DFT results

Task: estimate the HSE06 hybrid DFT result for Cr replacing Si in a-Al25Si12.5O62.5 (⟨…⟩ over sites) (remark: this method missed its lab check; a learned potential made the glass; HSE06 spreads holes too much in silica; only 1 of 6 sites gave a value).
Answer: Et − EV, vertical transition +1 → +2 -0.97 eV and vertical transition level (+1 → +2), depth below the conduction band minimum 6.54 eV

Task: estimate the HSE06 hybrid DFT result for Bi replacing Y in a-Y40O60 (⟨…⟩ over sites) (remark: this method missed its lab check; a learned potential made the glass; only 3 of 6 sites gave a value).
Answer: Et − EV, vertical transition 0 → -1 5.36 eV and vertical transition level (0 → -1), depth below the conduction band minimum -0.18 eV

Q: What does HSE06 hybrid DFT give for the Pt_i defect in In–Ga–Zn–O glass (14.3 at.% In, 14.3 at.% Ga, 14.3 at.% Zn and 57.1 at.% O) (site-averaged) (remark: this method missed its lab check; a learned potential made the glass)?
A: The Et − EV, vertical transition +3 → +2 is 2.02 eV, the vertical transition level (+3 → +2), depth below the conduction band minimum is 0.67 eV, the Et − EV, vertical transition +1 → +2 is 0.74 eV, the vertical transition level (+1 → +2), depth below the conduction band minimum is 1.95 eV, the Et − EV, vertical transition 0 → +1 is 0.81 eV and the vertical transition level (0 → +1), depth below the conduction band minimum is 1.88 eV.

Task: estimate the HSE06 hybrid DFT result for the Ru interstitial in a-Zr33.33O66.67 (⟨…⟩ over sites) (remark: this method missed its lab check; a learned potential made the glass).
Answer: Et − EV, vertical transition +4 → +3 2.70 eV, vertical transition level (+4 → +3), depth below the conduction band minimum 2.51 eV, Et − EV, vertical transition +3 → +4 0.51 eV, vertical transition level (+3 → +4), depth below the conduction band minimum 4.70 eV, Et − EV, vertical transition +3 → +2 3.27 eV and vertical transition level (+3 → +2), depth below the conduction band minimum 1.94 eV

Task: estimate the HSE06 hybrid DFT result for Ga on Si's site in amorphous Si3N4 (mean over sites) (remark: this method missed its lab check in oxides; a learned potential made the glass; only 2 of 6 sites gave a value).
Answer: Et − EV, vertical transition 0 → -1 1.83 eV and vertical transition level (0 → -1), depth below the conduction band minimum 2.62 eV

Task: estimate the HSE06 hybrid DFT result for electrons trapped by the film itself in a-La18.18Si18.18O63.64 (⟨…⟩ over sites) (remark: this method missed its lab check; a learned potential made the glass; often inside a band).
Answer: Et − EV, vertical transition -1 → -2 6.43 eV and vertical transition level (-1 → -2), depth below the conduction band minimum -0.49 eV

Task: estimate the HSE06 hybrid DFT result for the F interstitial in a-La20Al20O60 (⟨…⟩ over sites) (remark: this method missed its lab check; a learned potential made the glass; only 1 of 6 sites gave a value).
Answer: Et − EV, vertical transition -1 → 0 0.05 eV and vertical transition level (-1 → 0), depth below the conduction band minimum 5.32 eV

Q: What does HSE06 hybrid DFT give for interstitial Ti in amorphous Al2O3 (mean over sites) (remark: this method missed its lab check; a learned potential made the glass)?
A: The Et − EV, vertical transition 0 → +1 is 2.78 eV and the vertical transition level (0 → +1), depth below the conduction band minimum is 2.62 eV.

Task: estimate the HSE06 hybrid DFT result for the Ag interstitial in a-Ga40O60 (⟨…⟩ over sites) (remark: this method missed its lab check; a learned potential made the glass; only 1 of 6 sites gave a value).
Answer: Et − EV, vertical transition 0 → +1 1.89 eV, vertical transition level (0 → +1), depth below the conduction band minimum 1.90 eV, Et − EV, vertical transition 0 → -1 4.02 eV and vertical transition level (0 → -1), depth below the conduction band minimum -0.23 eV

Task: estimate the HSE06 hybrid DFT result for the Cu interstitial in a-Hf12.5Al25O62.5 (⟨…⟩ over sites) (remark: this method missed its lab check; a learned potential made the glass).
Answer: Et − EV, vertical transition +2 → +1 3.72 eV, vertical transition level (+2 → +1), depth below the conduction band minimum 2.01 eV, Et − EV, vertical transition +1 → +2 0.71 eV, vertical transition level (+1 → +2), depth below the conduction band minimum 5.02 eV, Et − EV, vertical transition -1 → 0 2.51 eV and vertical transition level (-1 → 0), depth below the conduction band minimum 3.22 eV

Task: estimate the HSE06 hybrid DFT result for Y replacing Al in a-Al50N50 (⟨…⟩ over sites) (remark: this method missed its lab check in oxides; a learned potential made the glass; only 2 of 6 sites gave a value).
Answer: Et − EV, vertical transition +1 → 0 1.57 eV, vertical transition level (+1 → 0), depth below the conduction band minimum 1.97 eV, Et − EV, vertical transition 0 → +1 -0.34 eV and vertical transition level (0 → +1), depth below the conduction band minimum 3.87 eV

Q: What does HSE06 hybrid DFT give for Ti replacing La in a-La40O60 (⟨…⟩ over sites) (remark: this method missed its lab check; a learned potential made the glass)?
A: The Et − EV, vertical transition 0 → +1 is 1.96 eV, the vertical transition level (0 → +1), depth below the conduction band minimum is 2.78 eV, the Et − EV, vertical transition -1 → 0 is 3.14 eV and the vertical transition level (-1 → 0), depth below the conduction band minimum is 1.64 eV.

Q: What does HSE06 hybrid DFT give for P replacing Si in a-Si40N40O20 (⟨…⟩ over sites) (remark: this method missed its lab check in oxides; a learned potential made the glass)?
A: The Et − EV, vertical transition 0 → +1 is 0.94 eV, the vertical transition level (0 → +1), depth below the conduction band minimum is 3.75 eV, the Et − EV, vertical transition 0 → -1 is 4.20 eV, the vertical transition level (0 → -1), depth below the conduction band minimum is 0.49 eV, the Et − EV, vertical transition -1 → 0 is 1.05 eV and the vertical transition level (-1 → 0), depth below the conduction band minimum is 3.64 eV.

Q: What does HSE06 hybrid DFT give for C on N's site in amorphous Al3O3N (mean over sites) (remark: this method missed its lab check in oxides; a learned potential made the glass; only 1 of 6 sites gave a value)?
A: The Et − EV, vertical transition +1 → 0 is 5.11 eV and the vertical transition level (+1 → 0), depth below the conduction band minimum is -0.44 eV.

Task: estimate the HSE06 hybrid DFT result for In vacancy in amorphous In2O3 (mean over sites) (remark: this method missed its lab check; a learned potential made the glass; often inside a band).
Answer: Et − EV, vertical transition -2 → -3 2.97 eV and vertical transition level (-2 → -3), depth below the conduction band minimum -0.85 eV